DFT results

Within r2SCAN+SOC, YHfP2 [#166] is found to have a volume of the conventional unit cell (hexagonal axes) of 240.3 Å³ and a number of formula units Z of 3.
BaGeSi [#31] was studied in r2SCAN, where its cell volume V (24 atoms) equals 721.4 Å³.
Within rVV10, Ge2SSe [#31] is found to have a volume of the unit cell of 190.7 Å³ and a number of formula units Z of 2.
Within r2SCAN0, Sc8MoSi7O28 [Cm] is found to have a cell volume V (88 atoms) of 1023 Å³.
C6F15P [#148] was studied in r2SCAN+D3(BJ), where its unit-cell volume (hexagonal axes) equals 1649 Å³ and its number of atoms in the cell equals 132.
Within r2SCAN, GdCuSi2 [Cmcm] is found to have a unit cell volume of 272.5 Å³ and a number of formula units Z of 4.
Within r2SCAN+rVV10, TiNi4 [#87] is found to have a unit cell volume (10 atoms) of 111.8 Å³ and a volume per atom of 11.18 Å³.
Within EAM (force field), W3Ag [#10] is found to have a unit-cell volume of 133.0 Å³ and a number of atoms in the cell of 8.
AgCuBr6 [P312] was studied in r2SCAN, where its volume of the conventional unit cell equals 204.5 Å³, its number of formula units Z equals 1 and its volume per atom equals 25.56 Å³.
omeiite (OsAs2) [Pnnm] was studied in PET-MAD-S 1.6 (machine-learned potential), where its cell volume V (Z = 2) equals 103.4 Å³.
Mg4ZnSe5 [#4] was studied in r2SCAN, where its volume of the conventional unit cell (20 atoms) equals 511.6 Å³ and its volume per atom equals 25.58 Å³.
Within MS2, In3Al2B3P8 [#16] is found to have a unit cell volume of 294.5 Å³, a number of atoms in the cell of 16 and a volume per atom of 18.41 Å³.
ScAlGe [#62] was studied in r2SCAN, where its unit cell volume equals 213.5 Å³, its number of formula units Z equals 4 and its volume per atom equals 17.79 Å³.
Within PBE, SnGeO4 [#65] is found to have a cell volume of 133.9 Å³, a number of atoms in the cell of 12 and a volume per atom of 11.16 Å³.
YAlO3 [#74] was studied in r2SCAN, where its unit cell volume (Z = 4) equals 202.4 Å³.
HgWO4 [#15] was studied in CHGNet 0.3.0 (machine-learned potential), where its cell volume V (24 atoms) equals 348.2 Å³ and its volume per atom equals 14.51 Å³.
PbB2ZrSO5 [#1] was studied in LDA, where its unit cell volume (Z = 1) equals 133.2 Å³.
Within rev-vdW-DF2, Li13Cu4Cl9 [#65] is found to have a unit cell volume (52 atoms) of 835.1 Å³ and a volume per atom of 16.06 Å³.
Ca3Y [#221] was studied in WC, where its cell volume equals 148.2 Å³ and its number of atoms in the cell equals 4.
InBAl2Sb4 [#82] was studied in PBEsol, where its unit cell volume equals 433.3 Å³ and its number of atoms in the cell equals 16.
SrCaGe [Pnma] was studied in PBEsol, where its volume of the unit cell equals 357.8 Å³ and its number of atoms in the cell equals 12.
Within r2SCAN+rVV10, Ba2Bi3Sb2 [C2/m] is found to have a unit cell volume of 505.3 Å³, a number of atoms in the cell of 14 and a volume per atom of 36.09 Å³.
Ba2TiNbO6 [#123] was studied in AM05, where its cell volume (10 atoms) equals 131.9 Å³.
Within PBEsol, Sn5SSe2Te2 [Imm2] is found to have a volume of the unit cell of 554.2 Å³ and a number of formula units Z of 2.
LuOBr [P4/nmm] was studied in optB86b-vdW, where its volume of the conventional unit cell (Z = 2) equals 117.7 Å³.
Cs2Pb2O3 [#199] was studied in PBE, where its cell volume V equals 805.8 Å³ and its number of atoms in the cell equals 28.
Within HSE06+D3, PtAsS [#60] is found to have a unit cell volume of 458.4 Å³ and a number of formula units Z of 8.
MgCdTe2 [#115] was studied in PET-OMAD-S (machine-learned potential), where its conventional cell volume equals 135.1 Å³ and its number of formula units Z equals 1.
Within PET-OMat-S (machine-learned potential), CoNi [Pnma] is found to have a volume of the unit cell of 86.22 Å³, a number of atoms in the cell of 8 and a volume per atom of 10.78 Å³.
FeO2I [#12] was studied in PBEsol, where its unit-cell volume (Z = 2) equals 111.1 Å³.
rhombohedral CrBr3 was studied in LAK, where its volume of the unit cell (hexagonal axes) equals 673.2 Å³ and its number of atoms in the cell equals 24.
Within r2SCAN, Ta3WCo8BeGa3 [#221] is found to have a volume of the conventional unit cell of 200.8 Å³ and a number of atoms in the cell of 16.